Simulation summary

[PBE] rhombohedral MgZnHf2O6 (R3): cell volume (hexagonal axes) = 354.6 Å³, number of formula units Z = 3
[PBE] tetragonal Cs5Sr2Bi3 (I4/mmm): cell volume (20 atoms) = 1059 Å³
[r²SCAN+SOC] BaPdInSi2 (I4mm): cell volume = 225.1 Å³, number of formula units Z = 2, volume per atom = 22.51 Å³
[LDA] Sr3Cu2Sc2O5S2 (I4/mmm): cell volume = 404.0 Å³, number of formula units Z = 2, volume per atom = 14.43 Å³
[PET-MAD-S 1.6+D3(BJ) (machine-learned potential)] alpha-carbon tetrafluoride: cell volume (Z = 4) = 237.1 Å³
[r2SCAN] tetragonal KTbF4 (I41/amd): cell volume (Z = 4) = 361.4 Å³, volume per atom = 15.06 Å³
[r²SCAN+D3(BJ)-ATM] Mg2Zn3HgO6 (C2): cell volume (Z = 2) = 248.5 Å³, volume per atom = 10.35 Å³
[PET-OMat-S (machine-learned potential)] Y6Zn2AlIn3 (I4mm): cell volume (24 atoms) = 596.6 Å³, volume per atom = 24.86 Å³
[PET-OMat-S (machine-learned potential)] tetragonal LaTiAlGe2 (I-4m2): cell volume = 204.3 Å³, number of atoms in the cell = 10
[r²SCAN+rVV10] monoclinic CuTe2I (P21/c): cell volume (16 atoms) = 501.6 Å³, volume per atom = 31.35 Å³
[rev-vdW-DF2] monoclinic SnGeF4 (P21): cell volume = 206.6 Å³, number of formula units Z = 2
[PBEsol] U2Fe3Si (P63/mmc): cell volume = 163.2 Å³, number of formula units Z = 2, volume per atom = 13.60 Å³